DFT results

crystal, space group, case, functional, result
Ba3F8Sr, I4/mmm, "(110) face, Ba2F4 termination above BaSrF4, from the bulk band edges", r2SCAN, E_vac − E_VBM 6.97 eV
In5Ga6Sn, C2/m, -, r2SCAN, mean Bader basin volume V_Bader of In 23.3 Å^3; mean Bader basin volume V_Bader of Ga 21.0 Å^3; mean Bader basin volume V_Bader of Sn 25.4 Å^3